Computed values

Au<sub>3</sub>InZr<sub>4</sub> (P4/mmm); hybrid DFT (HSE06); unit-cell volume: 159.9 Å³; number of atoms in the cell: 8
thortveitite-type As<sub>2</sub>Ca<sub>2</sub>O<sub>7</sub>; DFT (PBE); unit cell volume: 331.5 Å³; number of atoms in the cell: 22
Pd<sub>2</sub>SbSc (I4/mmm); PET-MAD-S 1.6 (machine-learned potential); volume of the conventional unit cell: 141.8 Å³; number of formula units Z: 2
CSi (R-3m); GFN1-xTB (tight binding); volume of the unit cell (hexagonal axes, Z = 6): 139.8 Å³; volume per atom: 11.65 Å³
B2 ScMg (Pm-3m); PET-MAD-S 1.6 (machine-learned potential); cell volume V (2 atoms): 46.71 Å³
As<sub>2</sub>BaCuSr (Cmc2<sub>1</sub>); HSE12s+SOC (remark: doubtful: this method may have relaxed the cell to another structure than the given one); cell volume V: 583.4 Å³; number of formula units Z: 4; volume per atom: 29.17 Å³
La2YAuO4 (P4/mmm); DFT (PBE); unit-cell volume: 153.4 Å³; number of atoms in the cell: 8; volume per atom: 19.17 Å³
AgCs<sub>2</sub>F<sub>6</sub>Mn (P4<sub>2</sub>/mnm); DFT (r2SCAN); unit cell volume (20 atoms): 347.6 Å³
Al<sub>4</sub>As<sub>5</sub>B (I-4); AM05; volume of the conventional unit cell: 416.3 Å³; number of atoms in the cell: 20
O<sub>8</sub>Sr<sub>3</sub>V<sub>2</sub> (C2); PET-OMAD-S+D3(BJ) (machine-learned potential); volume of the unit cell: 348.7 Å³; number of formula units Z: 2
Al<sub>7</sub>As<sub>7</sub>Ga<sub>6</sub>MoPSb<sub>6</sub> (R3); r²SCAN+rVV10; volume of the unit cell (hexagonal axes, Z = 3): 2123 Å³; volume per atom: 25.27 Å³
ordered Ca<sub>0.5</sub>Sr<sub>0.5</sub>HfO<sub>3</sub> (P4/mmm); DFT (PBEsol); volume of the unit cell (10 atoms): 135.4 Å³